At the r2SCAN level, MgTi2NiIr2Al2 (P-4m2, No. 115) shows a field gradient Vzz (Al) of -0.107 ×10²¹ V/m², a field gradient's asymmetry (Al) of 0.65, a quadrupole coupling size (Al) of 0.379 MHz and a highest NQR line (Al) of 0.106 MHz.
According to r2SCAN, La4Rh6O19 (I23, No. 197) has a field gradient Vzz (La) of 5.10 ×10²¹ V/m², a field gradient's asymmetry (La) of 0.00, a quadrupole coupling size (La) of 25.4 MHz, a highest NQR line (La) of 5.45 MHz, a field gradient Vzz (Rh) of -6.86 ×10²¹ V/m² and a field gradient's asymmetry (Rh) of 0.42.
At the r²SCAN+rVV10 level, Ca2PbHgCl8 (P2/m) shows a field gradient Vzz (Ca) of -0.90 ×10²¹ V/m², a field gradient's asymmetry (Ca) of 0.66, a quadrupole coupling size (Ca) of 0.891 MHz, a highest NQR line (Ca) of 0.182 MHz, a field gradient Vzz (Pb) of 6.26 ×10²¹ V/m² and a field gradient's asymmetry (Pb) of 0.98.
At the r²SCAN+rVV10 level, Rb4Pa3US12 (Im-3m) shows a field gradient Vzz (Rb) of -0.173 ×10²¹ V/m², a field gradient's asymmetry (Rb) of 0.00, a quadrupole coupling size (Rb) of 0.558 MHz and a highest NQR line (Rb) of 0.279 MHz.
At the r²SCAN+rVV10 level, C13H11ClN2O2 (P-1, No. 2) shows a field gradient Vzz (Cl) of 2.77 ×10²¹ V/m², a field gradient's asymmetry (Cl) of 0.41, a quadrupole coupling size (Cl) of 5.48 MHz and a highest NQR line (Cl) of 2.81 MHz.
According to r2SCAN, Hf3RuAl3Ge2 (P-62m, No. 189) has a field gradient Vzz (Hf) of 11.9 ×10²¹ V/m², a field gradient's asymmetry (Hf) of 0.74, a quadrupole coupling size (Hf) of 969 MHz, a highest NQR line (Hf) of 196 MHz, a field gradient Vzz (Al) of -2.73 ×10²¹ V/m² and a field gradient's asymmetry (Al) of 0.43.
According to r²SCAN+U, Rb4CaNp3O12 (Im-3m, No. 229) has a field gradient Vzz (Rb) of 2.40 ×10²¹ V/m², a field gradient's asymmetry (Rb) of 0.00, a quadrupole coupling size (Rb) of 7.73 MHz, a highest NQR line (Rb) of 3.87 MHz and a field gradient Vzz (Ca) of 0.00 ×10²¹ V/m².
At the r2SCAN level, EuCuGa3 (I4mm, No. 107) shows a field gradient Vzz (Eu) of 7.03 ×10²¹ V/m², a field gradient's asymmetry (Eu) of 0.08, a quadrupole coupling size (Eu) of 154 MHz, a highest NQR line (Eu) of 46.0 MHz, a field gradient Vzz (Cu) of -0.50 ×10²¹ V/m² and a field gradient's asymmetry (Cu) of 0.20.
At the r2SCAN level, Ba2BN2F (Pnma) shows a field gradient Vzz (B) of -3.41 ×10²¹ V/m², a field gradient's asymmetry (B) of 0.01, a quadrupole coupling size (B) of 3.34 MHz, a highest NQR line (B) of 1.67 MHz, a field gradient Vzz (F) of 0.41 ×10²¹ V/m² and a field gradient's asymmetry (F) of 0.43.
According to r2SCAN, Ca4MgZn2 (R-3m) has a field gradient Vzz (Mg) of -0.02 ×10²¹ V/m², a field gradient Vzz (Zn) of 1.07 ×10²¹ V/m², a field gradient's asymmetry (Zn) of 0.00, a quadrupole coupling size (Zn) of 3.17 MHz and a highest NQR line (Zn) of 0.950 MHz.
At the r2SCAN level, TiPtCuAu (I-4m2, No. 119) shows a field gradient Vzz (Ti) of 0.43 ×10²¹ V/m², a field gradient's asymmetry (Ti) of 0.00, a quadrupole coupling size (Ti) of 2.57 MHz, a highest NQR line (Ti) of 0.550 MHz, a field gradient Vzz (Cu) of -0.55 ×10²¹ V/m² and a field gradient's asymmetry (Cu) of 0.00.
At the r2SCAN level, YSc2SiC (P4/mmm, No. 123) shows a field gradient Vzz (Y) of -21.8 ×10²¹ V/m², a field gradient's asymmetry (Y) of 0.00, a field gradient Vzz (Sc) of -13.3 ×10²¹ V/m², a field gradient's asymmetry (Sc) of 0.00, a quadrupole coupling size (Sc) of 70.6 MHz and a highest NQR line (Sc) of 15.1 MHz.